Simulation summary

r2SCAN+rVV10 gives the 237Np Mössbauer spectrum of Tl3UNp3S8 in R-3m an isomer shift at Np nuclei (NpAl₂ standard) of 19 mm/s.
DFT-r2SCAN gives the Mössbauer signal from 237Np nuclei in Na₄NpO₁₁C₃ in Cc, no. 9 an isomer shift at Np nuclei (NpAl₂ standard) of -49 mm/s.
DFT-r2SCAN gives the 237Np Mössbauer spectrum of RbLiNpO3 in Cmcm an isomer shift at Np nuclei (NpAl₂ standard) of -7 mm/s.
DFT-r2SCAN predicts that the Mössbauer signal from 237Np nuclei in sodium scandium neptunium selenide Na₄Sc₃NpSe₈ in R3̄m, no. 166 has an isomer shift at Np nuclei (NpAl₂ standard) of 19 mm/s.